Crystal  Space group  System  Method  Remark  Result
Sr2Ni4SnAs3  P-4m2  -  DFT-r2SCAN  -  density of states at the Fermi level with spin-orbit coupling 0.58 per eV per atom
Mg16MnAl12  Cm  -  DFT-r2SCAN  -  manganese 3d occupation number per atom 5.6; DOS-weighted average of E − E_F over occupied Mn 3d states -3.21 eV; aluminum 3p occupation number per atom 3.0; DOS-weighted average of E − E_F over occupied Al 3p states -3.24 eV
amorphous Si57Al43 oxynitride with 37% N  -  -  r²SCAN with HSE06's shift  a learned potential made the glass  theoretical E_Tauc 5.314 eV; real part of the refractive index at 633 nm 1.765
Ca4SbTe2I  I4/mmm  -  r²SCAN+rVV10  -  electric field gradient V_zz at I 1.16 ×10²¹ V/m²; asymmetry parameter of the electric field gradient at I 0.00; magnitude of C_Q(I) 19.3 MHz; position of the highest-frequency peak in the iodine NQR spectrum 5.78 MHz
AsSb3Se4Te2  Pm  -  PET-OMat-S+D3(BJ) (machine-learned potential)  -  bulk elastic modulus 35 GPa
SnAs2Te4  R-3m  -  r²SCAN+rVV10  -  lowest q = 0 optical phonon frequency ν_opt (minus sign if imaginary) -43.50 cm^-1
YPd2Ga4  Pnma  -  DFT-r2SCAN  -  plasma energy 4.39 eV; square root of the mean-square Fermi velocity 6.18 ×10⁵ m/s; ρ_0 × λ 16.7 ×10⁻¹⁶ Ω m²; ħω_p,min 2.59 eV; largest principal value of ω_p 6.15 eV; resistivity × MFP along the best axis 8.79 ×10⁻¹⁶ Ω m²
Ti3Fe  P6_3/mmc  -  optPBE-vdW  doubtful: it includes the strain energy of another functional's geometry  E_form 0.02 eV atom⁻¹
Fr2PtBi2  Cmcm  -  r²SCAN+rVV10  -  theoretical smallest direct gap 0.63 eV; theoretical band gap with SOC 0.51 eV; theoretical min. direct gap (incl. SOC) 0.65 eV
Mo2OF8  C2/m  -  r²SCAN+rVV10  -  average volume per atom 14.8 Å3/atom
LaYSc2S4  P2/m  -  DFT-r2SCAN  -  average Bader volume of La 21.4 Å³; average Bader volume of Y 15.8 Å³; average Bader volume of Sc 11.1 Å³; average Bader volume of S 25.9 Å³
Sc1.3Lu0.7Si2O7  C2/m  disordered solid solution  DFT-r2SCAN  -  ΔE_mix 3.1 meV/atom; alloy interaction parameter 0.075 eV per shared site; D_calc 4.45 g cm⁻³; excess volume over the linear Vegard interpolation between end members -0.1 %